- BaSiSb2O8 (C2/m): SevenNet-0 (machine-learned potential) cell volume (24 atoms) 370.6 Å³
- Ba2WTeO8 (I-4): GGA-PBEsol volume of the conventional unit cell (24 atoms) 399.2 Å³
- Ba2Ni2In (R-3m): HSEsol unit cell volume (hexagonal axes) 489.5 Å³, number of atoms in the cell 15
- CaRh2O4 (Pnma): r²SCAN unit cell volume 303.2 Å³, number of atoms in the cell 28
- Zr2MoC (P-6m2): SevenNet-0 (machine-learned potential) unit-cell volume 135.2 Å³, number of formula units Z 2
- Ba3AlO3NHF (Pnma): r2SCAN+rVV10 volume of the unit cell 640.0 Å³, number of atoms in the cell 40
- In2Si5N8 (Pmn2_1): r²SCAN conventional cell volume (30 atoms) 367.5 Å³
- TbIr2B2 (Fddd): r²SCAN cell volume V 582.8 Å³, number of atoms in the cell 40
- Li2PtF6 (P42/mnm): r²SCAN cell volume V 194.9 Å³, number of formula units Z 2
- SiGe (Imm2): GFN1-xTB (tight binding) unit cell volume 277.8 Å³, number of formula units Z 6, volume per atom 23.15 Å³
- Sr2CaNBi (P4/mmm): GGA-PBEsol conventional cell volume 130.8 Å³, number of atoms in the cell 5
- Al3Ga3Sb4As2 (P3m1): SG4 unit cell volume (Z = 1) 320.5 Å³